Computed values

We ran r2SCAN+rVV10 on SrCl2(110) (Fm-3m)/LaSeF(10-10) (P6_3/mmc), lattice match 2 and found that its work of separation (WoS) is 0.505 J m-2, its minimum atom–atom distance between film and substrate is 2.58 Å and its interface dipole is -0.213 eV.